Computed values

According to r2SCAN, Fe₂Ge in P-62m has a reflectivity (450 nm) of 53 %, a reflectivity (550 nm) of 59 %, a reflectivity (633 nm) of 62 % and a reflectivity (650 nm) of 63 %.
According to r2SCAN+rVV10, Bi₂Pd₂Sr in P4/nmm has a reflectivity (450 nm) of 34 %, a reflectivity (550 nm) of 39 %, a reflectivity (633 nm) of 62 % and a reflectivity (650 nm) of 65 %.
At the r2SCAN level, Ga₂Ni₆Sm₃ in Im-3m shows a reflectivity (450 nm) of 51 %, a reflectivity (550 nm) of 68 %, a reflectivity (633 nm) of 70 % and a reflectivity (650 nm) of 71 %.
According to r2SCAN, CaGa₃Pd in I4mm has a reflectivity (450 nm) of 52 %, a reflectivity (550 nm) of 70 %, a reflectivity (633 nm) of 73 % and a reflectivity (650 nm) of 73 %.
According to r2SCAN, LaAg4In2 in I4/mmm has a reflectivity (450 nm) of 58 %, a reflectivity (550 nm) of 61 %, a reflectivity (633 nm) of 61 % and a reflectivity (650 nm) of 61 %.
According to r2SCAN, AgGa₆La in P4/mmm has a reflectivity (450 nm) of 62 %, a reflectivity (550 nm) of 58 %, a reflectivity (633 nm) of 58 % and a reflectivity (650 nm) of 59 %.
At the r2SCAN level, Sc3AlC4 in Immm shows a reflectivity (450 nm) of 39 %, a reflectivity (550 nm) of 37 %, a reflectivity (633 nm) of 42 % and a reflectivity (650 nm) of 44 %.
At the r2SCAN level, LaPPd in P6₃/mmc shows a reflectivity (450 nm) of 40 %, a reflectivity (550 nm) of 46 %, a reflectivity (633 nm) of 50 % and a reflectivity (650 nm) of 50 %.